r²SCAN+rVV10 predicts that Er4GeTe3 (space group Pm-3m, #221) has a cell volume V of 215.3 Å³, a number of formula units Z of 1 and a volume per atom of 26.91 Å³.

DFT-PBE gives InGaPAs (space group R3m, #160) a cell volume V (hexagonal axes) of 301.7 Å³ and a number of atoms in the cell of 12.